First-principles data

Calculations on monoclinic LiYCl4 (lithium yttrium chloride) in C2/m, No. 12 with vdW-DF-cx yield a volume of 24.2 Å3/atom.
With HSE06 + SOC, we obtain for chalcopyrite CdSiAs2 an undoped a-axis Seebeck coefficient at 900 K of -529 μV/K and an intrinsic c-axis thermopower at 900 K of -480 μV/K.
With DFT (r2SCAN), we obtain for orthorhombic TiCoSi (titanium cobalt silicide) in Pnma, No. 62 (uniaxially strained by +2% along [100]) a volume of 12.9 Å3/atom.
Calculations on orthorhombic Mg2PdIn5 intermetallic in Cmcm, No. 63 with DFT (r2SCAN) yield an ε2^inter(0.5 eV) of 102, an ε2^inter(0.75 eV) of 111, an ε2^inter(1 eV) of 95, an ε2^inter(1.25 eV) of 74, an ε2^inter(1.5 eV) of 45 and an ε2^inter(2 eV) of 21.
With DFT (r2SCAN), we obtain for trigonal BaMgPd2Zn2 intermetallic in P-3m1, No. 164 a B0 of 61 GPa.
Calculations on C12H19NNiSi in P-1 with r2SCAN+rVV10 yield an electric field gradient Vzz at N of 2.89 ×10²¹ V/m², a N-site field-gradient asymmetry parameter of 0.48, a N quadrupolar coupling magnitude of 1.43 MHz, a frequency of the uppermost N NQR line of 1.24 MHz, an electric field gradient Vzz at Ni of -9.57 ×10²¹ V/m² and a Ni-site field-gradient asymmetry parameter of 0.25.
With r2SCAN+rVV10, we obtain for CsK2PuCl6 in R3 an electron density-of-states effective mass of 22 m_0, an effective DOS Nc (T = 300 K) of 2.6e+21 cm^-3, an energy separation to the next conduction band of the same spin of 0.02 eV, an exchange splitting between the conduction band minima of the two spin channels of 1.65 eV, a valence-band density-of-states effective mass of 22 m_0 and a VB effective density of states at 300 K of 2.6e+21 cm^-3.
With a dielectric-dependent hybrid + SOC, we obtain for the junction between β-Al0.25In0.5Ga1.25O3 and β-AlIn0.25Ga0.75O3, strained to β-Ga2O3 (010) an electron barrier from β-Al0.25In0.5Ga1.25O3 into β-AlIn0.25Ga0.75O3 of 0.963 eV, a calculated bandgap of β-Al0.25In0.5Ga1.25O3 of 4.582 eV and a calculated bandgap of β-AlIn0.25Ga0.75O3 of 5.733 eV.
With r2SCAN+rVV10 with HSE06 band edges, we obtain for the orthorhombic Sr2PdO3(001)/tetragonal Mg2NF(101) interface a hole barrier from Sr2PdO3 into Mg2NF of -0.45 eV and an electron barrier from Mg2NF into Sr2PdO3 of -2.09 eV.
With r2SCAN + SOC, we obtain for conduction-band electrons in trigonal MgZnO2 (magnesium zinc oxide) in P3m1, No. 156 a (S²σ/τ)_max at T = 300 K of 2.2 ×10¹⁰ W/(m K² s), a (S²σ/τ)_max at T = 600 K of 6.0 ×10¹⁰ W/(m K² s) and a (S²σ/τ)_max at T = 900 K of 11 ×10¹⁰ W/(m K² s).
With r2SCAN+U, we obtain for FeCrO3 in R-3 an E_above_hull of 5 meV atom⁻¹ and a density of 5.21 g/cm^3. In experiments on FeCrO3 (R-3c), the density is 5 g/cm³.
With rev-vdW-DF2, we obtain for tetragonal V3Se2 (vanadium selenide) in I4/mmm, No. 139 (remark: doubtful: it relaxed to a cell whose proportions differ from the given one's by over 8%) a density of states N(E) averaged over approximately EF ± 0.4 eV of 0.766 states/eV per atom.
Calculations on cubic Sr2AlAsO6 in Fm-3m, No. 225 (under uniaxial strain of +2% in the [111] direction, other dimensions fixed) with DFT-PBEsol (remark: doubtful) yield a ⟨ε∞⟩ of 4.262 and a long-wavelength refractive index n∞ averaged over polarisation directions of 2.064.
Calculations on trigonal K2Al2Sb2O7 in P-3m1, No. 164 with r2SCAN0, of the electrons alone, at long wavelengths yield an optical birefringence of 0.094 and an index of refraction (n) of 1.684.
With DFT (r2SCAN), we obtain for monoclinic LaInS3 (lanthanum indium sulfide) in P21/m, No. 11 an electric field gradient Vzz at La of 9.96 ×10²¹ V/m², a La-site field-gradient asymmetry parameter of 0.81, a La quadrupolar coupling magnitude of 49.6 MHz, a frequency of the uppermost La NQR line of 9.88 MHz, an electric field gradient Vzz at In of -9.72 ×10²¹ V/m² and an In-site field-gradient asymmetry parameter of 0.24.
Calculations on a N substitutional on O in monoclinic Sr2InTaO6 (strontium indium tantalum oxide) in C2/m, No. 12 (8j, frac. coords. 0.04 0.26 0.3) with r2SCAN with HSE06 band edges (remark: further charges may be stable) yield a zero-phonon line for electron capture in charge state 0 of 3.69 eV, a relaxation energy E_rel (electron capture, initial charge 0) of 1.38 eV, a mean phonon energy ħω for electron capture at q = 0 of 49 meV, a Huang–Rhys factor S (lower bound, electron capture, q = 0) of 28.2 and a luminescence band maximum for radiative capture of an electron by the defect with charge 0 of 2.31 eV.
With HSE06 + SOC, we obtain for monoclinic Sr3Zn2P4 (strontium zinc phosphide) in C2/m, No. 12 an intrinsic electrical conductivity in the most conductive direction divided by the relaxation time at 300 K of 0.023 ×10¹⁸ per Ω m s, an intrinsic electrical conductivity in the most conductive direction divided by the relaxation time at 600 K of 0.75 ×10¹⁸ per Ω m s, an intrinsic electrical conductivity in the most conductive direction divided by the relaxation time at 900 K of 2.8 ×10¹⁸ per Ω m s, a σ2/τ (undoped, 300 K) of 0.022 ×10¹⁸ per Ω m s, a σ2/τ (undoped, 600 K) of 0.69 ×10¹⁸ per Ω m s and a σ2/τ (undoped, 900 K) of 2.7 ×10¹⁸ per Ω m s.
With WC, we obtain for hexagonal AgGeSb in P63mc, No. 186 (at the lattice parameters of NaGeSb) a density of states N(E) averaged over approximately EF ± 0.2 eV of 0.342 states/eV per atom.
Calculations on monoclinic Mg8Ti4O7N5 in C2/m, No. 12 with DFT (r2SCAN) yield a transparency bandwidth above the lowest plasmon energy of 0.00 eV, a bandwidth of hyperbolic dispersion of 1.45 eV, a CIE 1976 a,b chroma of 10, a CIE 1976 lightness (L*) of 48, a CIELAB red–green component of -5 and a b* component in CIE L*a*b* color space of 9.
With PET-OMat-S (machine-learned potential), we obtain for tetragonal Mg4ZnGa intermetallic in I422, No. 97 an elastic stiffness coefficient c44 of 21.16 GPa and a Poisson's ratio from the Hill-averaged bulk and shear moduli of 0.360.
With r2SCAN+rVV10 with HSE06 band edges, we obtain for the cubic TlBr(110)/cubic BaSnO3(110) interface, fit 4 a hole barrier from TlBr into BaSnO3 of 1.20 eV and an electron barrier from BaSnO3 into TlBr of 0.467 eV.
Calculations on monoclinic NbV7B8 (niobium vanadium boride) in C2, No. 5 (+1% biaxial strain parallel to (001)) with PET-MAD-S 1.6 (machine-learned potential) yield an E(ε) − E(0) of 3.502 meV atom⁻¹ and an average in-plane stress (tensile positive) of 5.955 GPa.
Calculations on 2H-GaS with vdW-DF3-opt2 yield a formation energy per atom of -0.68 eV atom⁻¹. In experiments on GaS (P63/mmc), the formation enthalpy is -50 kcal/mol (298 K).
With DFT (r2SCAN), we obtain for tetragonal MoFeRh6 intermetallic in P4/mmm, No. 123 a volume of 13.8 Å3/atom.
Calculations on SiAsTe3 in R-3 with r2SCAN + SOC (remark: The undoped crystal's own electrons and holes change the coefficient by 10 μV/K or more up to 10¹⁸ per cm³ at 600 K and up to 10¹⁹ at 900 K, and the second set's often at heavier doping and lower temperature too. Those values hang on the gap, and on giving electrons and holes the same relaxation time. r2SCAN usually makes a gap too narrow. HSE06 gives these bands a gap of 0.89 eV) yield an undoped Seebeck coefficient at 600 K in the density-of-states scattering model of -511 μV/K and an undoped Seebeck coefficient at 900 K in the density-of-states scattering model of -274 μV/K.
Calculations on p-type conduction in trigonal MgGeSe2 in P-3m1, No. 164 with r2SCAN + SOC (remark: The undoped crystal's own electrons and holes change the coefficient by 10 μV/K or more up to 10¹⁸ per cm³ at 900 K, and the second set's often at heavier doping and lower temperature too. Those values hang on the gap, and on giving electrons and holes the same relaxation time. r2SCAN usually makes a gap too narrow. HSE06 gives these bands a gap of 1.33 eV) yield a Seebeck coefficient S at T = 300 K and doping concentration 1e+18 cm⁻³ of 555 μV/K, a Seebeck coefficient S at T = 300 K and doping concentration 1e+19 cm⁻³ of 358 μV/K, a Seebeck coefficient S at T = 300 K and doping concentration 1e+20 cm⁻³ of 177 μV/K and a Seebeck coefficient S at T = 300 K and doping concentration 1e+21 cm⁻³ of 42 μV/K.
With BLYP, we obtain for orthorhombic PdAuCuIn intermetallic in Pmmm, No. 47 a volume of 17.9 Å3/atom.
Calculations on hexagonal Ca3C3Se in P-6m2, No. 187 (temp. 300 K) with DFT (r2SCAN) yield a third-order anharmonic force in classically sampled thermal configurations as a percent of the harmonic force of 17, a percentage contribution of four-phonon processes to the scattering of heat-carrying phonons of 15 and a tunnelling contribution as a percentage of thermal conductivity of 15.
Calculations on monoclinic Ta4Nb2C3P3 in C2/c, No. 15 with DFT (r2SCAN) yield a D(EF) of 0.30 per eV per atom.
With DFT (r2SCAN), we obtain for Co8Al in I4/mmm (spins ferromagnetic) a magnetic moment of 1.54 Bohr magnetons per atom.
Calculations on monoclinic Li2ZnGeO4 in Pc, No. 7 with DFT (r2SCAN) yield a B0 of 91 GPa.
Calculations on Nb14S5 in Pnma with DFT (r2SCAN) yield a per-axis rms displacement of Nb atoms from equilibrium at 298 K of 0.061 Å and a per-axis rms displacement of S atoms from equilibrium at 298 K of 0.065 Å.